Formula	Symmetry	System	Theory	Thermoelectric power (TEP) at 300 K with doping of 1e+18 per cubic centimetre [μV/K]	Thermoelectric power (TEP) at 300 K with doping of 1e+19 per cubic centimetre [μV/K]	Thermoelectric power (TEP) at 300 K with doping of 1e+20 per cubic centimetre [μV/K]	Thermoelectric power (TEP) at 300 K with doping of 1e+21 per cubic centimetre [μV/K]
Ba3Se2S	Immm, orthorhombic	electron transport	r2SCAN + spin-orbit coupling	-500	-304	-128	-32
Ca2SrAs2	P-3m1, trigonal	electron transport	HSE06 + spin-orbit coupling	-546	-350	-166	-53